First-principles data

Compound	Space group	Method	Result
O3-NaCoO2	R-3m, no. 166	r2SCAN meta-GGA	cell volume V (hexagonal axes) 111.4 Å³; number of formula units Z 3
ZrPt2S2Se4	P3m1, no. 156	r²SCAN+rVV10	cell volume V (9 atoms) 195.4 Å³; volume per atom 21.71 Å³
AgSn2AsBr2	P-6m2, no. 187	DFT (PBEsol)	cell volume V (6 atoms) 157.3 Å³; volume per atom 26.22 Å³
WSeTe	P-3m1, no. 164	vdW-DF-cx	cell volume V (6 atoms) 137.1 Å³; volume per atom 22.84 Å³
Ti2SeS	Pmc21	MACE-MPA-0 (machine-learned potential)	cell volume V 131.1 Å³; number of formula units Z 2
CaEu2Cu2O6	C2/c, no. 15	r²SCAN+U	cell volume V (44 atoms) 550.0 Å³
Na2Mn5O10	C2/m, no. 12	r²SCAN+U	cell volume V (34 atoms) 382.8 Å³
TaV5N3	Cm, no. 8	DFT (PBEsol)	cell volume V (18 atoms) 192.4 Å³
MnPt3Ni12	P4/mmm, no. 123	PET-OMat-S (machine-learned potential)	cell volume V 190.6 Å³; number of atoms in the cell 16
NiCo3Te8	P-3m1	r2SCAN meta-GGA	cell volume V 281.6 Å³; number of atoms in the cell 12
MnP	Pnma	DFT (PBEsol)	cell volume V (8 atoms) 91.73 Å³
Ca2Nb2O7	Cc, no. 9	r2SCAN meta-GGA	cell volume V (Z = 4) 572.0 Å³